Li2CaBi2 (I4/mmm) was studied in r2SCAN, where its cell volume equals 517.8 Å³ and its number of atoms in the cell equals 20.
Ni3Sb (Pm-3m) was studied in r2SCAN, where its unit cell volume (Z = 1) equals 50.32 Å³.
CaMg$_2$TeBr$_4$ (P$\bar{3}$m1, trigonal) was studied in r2SCAN+D3, where its unit cell volume equals 228.8 Å³, its number of formula units Z equals 1 and its volume per atom equals 28.60 Å³.
Within MACE-MPA-0 (machine-learned potential), ordered Ta$_3$W$_{0.5}$Mo$_{0.5}$ (Cmmm, orthorhombic) is found to have a unit cell volume (16 atoms) of 282.7 Å³.
Be$_2$Zn$_2$TeS$_3$ (Pm, monoclinic) was studied in r2SCAN, where its unit-cell volume (8 atoms) equals 150.9 Å³.
Ag4Cu (R-3m) was studied in EAM (force field), where its unit-cell volume (hexagonal axes, Z = 3) equals 244.0 Å³ and its volume per atom equals 16.27 Å³.
C$_6$H$_4$N$_4$O$_2$Zn (P2$_1$2$_1$2$_1$, orthorhombic) was studied in r2SCAN+rVV10, where its cell volume (68 atoms) equals 739.2 Å³ and its volume per atom equals 10.87 Å³.
Zr$_4$Sc$_2$C$_3$ (C2/m, monoclinic) was studied in r2SCAN+rVV10, where its unit cell volume (Z = 2) equals 310.1 Å³.
In3NPAs (P3m1) was studied in PBEsol, where its unit cell volume (6 atoms) equals 136.4 Å³.
Within r2SCAN, LaPd2Bi2 (P4/nmm) is found to have a unit cell volume of 249.1 Å³ and a number of formula units Z of 2.
CsRbCa2Bi2 (P4mm) was studied in MS0, where its unit cell volume equals 270.9 Å³, its number of formula units Z equals 1 and its volume per atom equals 45.15 Å³.
KZrO3 (C2/m) was studied in PBEsol, where its volume of the unit cell (Z = 4) equals 285.9 Å³.
KLa$_5$Ti$_5$O$_{18}$ (R3, rhombohedral) was studied in PBEsol, where its cell volume V (hexagonal axes, Z = 3) equals 1041 Å³ and its volume per atom equals 11.97 Å³.
Ba$_3$InO (Pm$\bar{3}$m, cubic) was studied in LAK, where its volume of the unit cell equals 175.0 Å³ and its number of formula units Z equals 1.
Within r2SCAN, CoNiCuIn (Pmmm, orthorhombic) is found to have a conventional cell volume of 53.25 Å³ and a number of atoms in the cell of 4.
Hf$_3$Ga$_3$AlTl$_5$ (F222, orthorhombic) was studied in PBEsol, where its unit cell volume equals 969.1 Å³, its number of formula units Z equals 4 and its volume per atom equals 20.19 Å³.
Ti$_4$GaSn (C2/m, monoclinic) was studied in rev-vdW-DF2, where its conventional cell volume (12 atoms) equals 205.1 Å³ and its volume per atom equals 17.09 Å³.
Within MACE-MPA-0 (machine-learned potential), FePd3 (P4/mmm) is found to have a unit-cell volume (4 atoms) of 59.22 Å³.
Within r2SCANh, rock-salt RbCl (Fm-3m) is found to have a conventional cell volume (Z = 4) of 289.0 Å³ and a volume per atom of 36.13 Å³.
TaCuGeSi (P4/nmm, tetragonal) was studied in r2SCAN, where its cell volume V equals 115.8 Å³, its number of formula units Z equals 2 and its volume per atom equals 14.47 Å³.
Within r2SCAN, Hf$_2$TaIrO$_8$ (Cmm2, orthorhombic) is found to have a unit cell volume of 286.6 Å³ and a number of formula units Z of 2.
Within r2SCANh, Na$_8$TiSb$_4$ (Fd$\bar{3}$m, cubic) is found to have a conventional cell volume (104 atoms) of 3098 Å³.
LuHCl (R-3m) was studied in rVV10, where its unit cell volume (hexagonal axes, 18 atoms) equals 309.7 Å³.
Within MACE-MPA-0 (machine-learned potential), tetragonal dichromium boride is found to have a cell volume V (Z = 4) of 112.9 Å³.
Within r2SCAN, titanium(III) phosphide (P6$_3$/mmc, hexagonal) is found to have a conventional cell volume (Z = 4) of 123.8 Å³.
MgTaCu$_4$ (F$\bar{4}$3m, cubic) was studied in optB88-vdW, where its cell volume V (24 atoms) equals 333.8 Å³.
Within HSE06, SrB5C2N2H3 (Pc) is found to have a cell volume V (26 atoms) of 246.2 Å³.
Within r2SCAN, B1 lead monotelluride is found to have a volume of the unit cell (8 atoms) of 277.4 Å³ and a volume per atom of 34.68 Å³.
Within r2SCAN, La3Cu4Zn2 (C2/m) is found to have a volume of the conventional unit cell of 384.1 Å³ and a number of atoms in the cell of 18.
La$_6$As$_2$SbP$_3$ (C2/m, monoclinic) was studied in HSE06, where its unit cell volume (Z = 2) equals 705.6 Å³ and its volume per atom equals 29.40 Å³.
Cs$_2$SnP$_2$Se$_6$ (P2$_1$/c, monoclinic) was studied in LAK (remark: it relaxed far from the starting structure), where its unit cell volume equals 1549 Å³ and its number of atoms in the cell equals 44.
Within PBEsol, NaBe$_4$Sb$_3$ (R$\bar{3}$m, rhombohedral) is found to have a volume of the unit cell (hexagonal axes) of 476.7 Å³ and a number of formula units Z of 3.